Simulation summary

## CuCd2GaTe4 in I-42m, #121
r²SCAN+rVV10, harmonic, at constant volume results
isochoric heat capacity at 298 K from r2SCAN harmonic lattice dynamics: 193.6 J/(mol K)

## W2Te3O15 in R-3c, #167, element: Te
r²SCAN, harmonic, at constant volume results
isochoric heat capacity at 298 K from r2SCAN harmonic lattice dynamics: 360 J/(mol K)

## ZnSi(OH)6 in R3, #146
r²SCAN+rVV10, harmonic, at constant volume results
isochoric heat capacity at 298 K from r2SCAN harmonic lattice dynamics: 176 J/(mol K)

## CrB-type NbB
r²SCAN, harmonic, at constant volume results
isochoric heat capacity at 298 K from r2SCAN harmonic lattice dynamics: 36.4 J/(mol K)

## CaBeC in Pnma, #62
r²SCAN, harmonic, at constant volume results
isochoric heat capacity at 298 K from r2SCAN harmonic lattice dynamics: 52.5 J/(mol K)

## Ra2SrMoO6 in I4/m, #87
r²SCAN, harmonic, at constant volume results
isochoric heat capacity at 298 K from r2SCAN harmonic lattice dynamics: 209 J/(mol K)

## BeSiAsP in Cc
r²SCAN, harmonic, at constant volume results
isochoric heat capacity at 298 K from r2SCAN harmonic lattice dynamics: 78.0 J/(mol K)

## zinc-blende ZnSe in F-43m
r²SCAN, harmonic, at constant volume results
isochoric heat capacity at 298 K from r2SCAN harmonic lattice dynamics: 47.2 J/(mol K)
experiment: heat capacity = 49 J/(mol K) (300 K)

## KP8 in P1
r²SCAN+rVV10, harmonic, at constant volume results
isochoric heat capacity at 298 K from r2SCAN harmonic lattice dynamics: 190.8 J/(mol K)

## MnP-type NiSi in Pnma
r²SCAN, harmonic, at constant volume results
isochoric heat capacity at 298 K from r2SCAN harmonic lattice dynamics: 43.2 J/(mol K)
experiment: heat capacity = 10.9 cal/(mol K) (293 K)

## L12 HfAl3
r²SCAN, harmonic, at constant volume results
isochoric heat capacity at 298 K from r2SCAN harmonic lattice dynamics: 89.2 J/(mol K)

## SbIO6 in R-3, element: Sb
r²SCAN+rVV10, harmonic, at constant volume results
isochoric heat capacity at 298 K from r2SCAN harmonic lattice dynamics: 141.6 J/(mol K)

## NaBaSb in P-62m
r²SCAN, harmonic, at constant volume results
isochoric heat capacity at 298 K from r2SCAN harmonic lattice dynamics: 73.2 J/(mol K)

## KLiO in P63/mmc, #194
r²SCAN, harmonic, at constant volume results
isochoric heat capacity at 298 K from r2SCAN harmonic lattice dynamics: 62.7 J/(mol K)

## LaYO3 in R3c, #161
r²SCAN, harmonic, at constant volume results
isochoric heat capacity at 298 K from r2SCAN harmonic lattice dynamics: 105.0 J/(mol K)

## Sc2Ta4O2Se11 in P-1, #2
r²SCAN+rVV10, harmonic, at constant volume results
isochoric heat capacity at 298 K from r2SCAN harmonic lattice dynamics: 437 J/(mol K)

## LaBi2O3 in P-3m1
r²SCAN+rVV10, harmonic, at constant volume results
isochoric heat capacity at 298 K from r2SCAN harmonic lattice dynamics: 132.0 J/(mol K)

## CsHoF4 in C2/m, #12
r²SCAN+rVV10, harmonic, at constant volume results
isochoric heat capacity at 298 K from r2SCAN harmonic lattice dynamics: 133.8 J/(mol K)

## ZrBeB in P63/mmc, #194
r²SCAN, harmonic, at constant volume results
isochoric heat capacity at 298 K from r2SCAN harmonic lattice dynamics: 53.4 J/(mol K)

## cubic perovskite CsCdF3 in Pm-3m, #221
r²SCAN, harmonic, at constant volume results
isochoric heat capacity at 298 K from r2SCAN harmonic lattice dynamics: 115.5 J/(mol K)

## CsRbPdP2 in Cmcm, element: Rb
r²SCAN+rVV10, harmonic, at constant volume results
isochoric heat capacity at 298 K from r2SCAN harmonic lattice dynamics: 117.0 J/(mol K)

## LaSbBr6 in P3, #143
r²SCAN, harmonic, at constant volume results
isochoric heat capacity at 298 K from r2SCAN harmonic lattice dynamics: 194.4 J/(mol K)

## CsOsO3F3 in R3, #146
r²SCAN+rVV10, harmonic, at constant volume results
isochoric heat capacity at 298 K from r2SCAN harmonic lattice dynamics: 156.0 J/(mol K)

## Cs2Rb3AgSb2 in R-3m, #166
r²SCAN+rVV10, harmonic, at constant volume results
isochoric heat capacity at 298 K from r2SCAN harmonic lattice dynamics: 197.6 J/(mol K)